Task: estimate the DFT (r2SCAN) result for B6Ba7InO18 (R-3, #148).
Answer: rms displacement along one axis at 298 K (Ba) 0.103 Å, rms displacement along one axis at 298 K (In) 0.081 Å, rms displacement along one axis at 298 K (B) 0.092 Å and rms displacement along one axis at 298 K (O) 0.113 Å

Q: What does DFT (r2SCAN) give for NbSb3O8 (Pc)?
A: The rms displacement along one axis at 298 K (Nb) is 0.064 Å, the rms displacement along one axis at 298 K (Sb) is 0.077 Å and the rms displacement along one axis at 298 K (O) is 0.087 Å.

Task: estimate the DFT (r2SCAN) result for YRhO3 (Pnma).
Answer: rms displacement along one axis at 298 K (Y) 0.068 Å, rms displacement along one axis at 298 K (Rh) 0.054 Å and rms displacement along one axis at 298 K (O) 0.079 Å

Q: What does r²SCAN+rVV10 give for Ag2ZnSnTe4 (I-42m)?
A: The rms displacement along one axis at 298 K (Ag) is 0.184 Å, the rms displacement along one axis at 298 K (Zn) is 0.143 Å, the rms displacement along one axis at 298 K (Sn) is 0.121 Å and the rms displacement along one axis at 298 K (Te) is 0.135 Å.

Q: What does r²SCAN+rVV10 give for BaIn2S2Se2 (Cccm, #66)?
A: The rms displacement along one axis at 298 K (Ba) is 0.119 Å, the rms displacement along one axis at 298 K (In) is 0.121 Å, the rms displacement along one axis at 298 K (Se) is 0.120 Å and the rms displacement along one axis at 298 K (S) is 0.118 Å.

Task: estimate the DFT (r2SCAN) result for Li3LaBi2 (P-3m1).
Answer: rms displacement along one axis at 298 K (Li) 0.156 Å, rms displacement along one axis at 298 K (La) 0.096 Å and rms displacement along one axis at 298 K (Bi) 0.098 Å

Task: estimate the r²SCAN+rVV10 result for Rb2CuVS4 (Fddd).
Answer: rms displacement along one axis at 298 K (Rb) 0.150 Å, rms displacement along one axis at 298 K (Cu) 0.132 Å, rms displacement along one axis at 298 K (V) 0.107 Å and rms displacement along one axis at 298 K (S) 0.132 Å

Q: What does DFT (r2SCAN) give for α-Pt2Si?
A: The rms displacement along one axis at 298 K (Pt) is 0.066 Å and the rms displacement along one axis at 298 K (Si) is 0.072 Å.

Task: estimate the DFT (r2SCAN) result for O5TeZn2 (C2/c, #15).
Answer: rms displacement along one axis at 298 K (Zn) 0.089 Å, rms displacement along one axis at 298 K (Te) 0.061 Å and rms displacement along one axis at 298 K (O) 0.086 Å

Task: estimate the DFT (r2SCAN) result for BaGeO4Sr (P212121, #19).
Answer: rms displacement along one axis at 298 K (Ba) 0.094 Å, rms displacement along one axis at 298 K (Sr) 0.083 Å, rms displacement along one axis at 298 K (Ge) 0.071 Å and rms displacement along one axis at 298 K (O) 0.113 Å

Q: What does r²SCAN+rVV10 give for Ra3S5Ti (I4/mcm, #140)?
A: The rms displacement along one axis at 298 K (Ra) is 0.108 Å, the rms displacement along one axis at 298 K (Ti) is 0.089 Å and the rms displacement along one axis at 298 K (S) is 0.122 Å.

Task: estimate the DFT (r2SCAN) result for Ba2CuO2Se2Zn (P3m1, #156).
Answer: rms displacement along one axis at 298 K (Ba) 0.107 Å, rms displacement along one axis at 298 K (Cu) 0.126 Å, rms displacement along one axis at 298 K (Zn) 0.115 Å, rms displacement along one axis at 298 K (O) 0.115 Å and rms displacement along one axis at 298 K (Se) 0.104 Å

Q: What does DFT (r2SCAN) give for Co4CuGaSe8 (F-43m, #216)?
A: The rms displacement along one axis at 298 K (Cu) is 0.097 Å, the rms displacement along one axis at 298 K (Co) is 0.068 Å, the rms displacement along one axis at 298 K (Ga) is 0.080 Å and the rms displacement along one axis at 298 K (Se) is 0.072 Å.

Task: estimate the DFT (r2SCAN) result for CuMoO4-III (P-1).
Answer: rms displacement along one axis at 298 K (Cu) 0.088 Å, rms displacement along one axis at 298 K (Mo) 0.071 Å and rms displacement along one axis at 298 K (O) 0.089 Å

Q: What does DFT (r2SCAN) give for C2HoKO6 (C2/c, #15)?
A: The rms displacement along one axis at 298 K (K) is 0.132 Å, the rms displacement along one axis at 298 K (Ho) is 0.080 Å, the rms displacement along one axis at 298 K (C) is 0.096 Å and the rms displacement along one axis at 298 K (O) is 0.126 Å.